Computed values

* BAs, doped with 10^20.35 cm⁻³ Be, grown at 900 °C with anion share 0.5 and 10^−1 bar of hydrogen, annealed at 700 °C: VASP (PBEsol with hybrid band edges) log₁₀(p/cm⁻³) 20.35, log10 of the solid solubility limit in atoms/cm³ 19.22, supersaturation in energy terms 0.579 eV
* Na/Sb co-doped SnS (Na: 10^20.5 cm⁻³, Sb: 10^20.7 cm⁻³, growth temperature: 700 °C, anion share: 0.8): our DFT code (r2SCAN) log₁₀(p/cm⁻³) 20.28, acceptor ionization energy 0.00141 eV, log10 of the solid solubility limit in atoms/cm³ 20.99, supersaturation in energy terms 0.0802 eV